DFT results

| formula | symmetry | system | functional | result |
|---|---|---|---|---|
| SrAl | Cmcm, No. 63 | - | LDA | density of states within about 0.2 eV of the Fermi level 0.977 states/eV per atom; mean Fermi velocity 2.954 10⁵ m/s |
| MoNiCuAl | F4̄3m, No. 216 | same cell size and shape as TiNiCuAl | LDA | density of states within about 0.2 eV of the Fermi level 1.300 states/eV per atom; mean Fermi velocity 2.146 10⁵ m/s; largest spin moment on one atom 0.000 μB |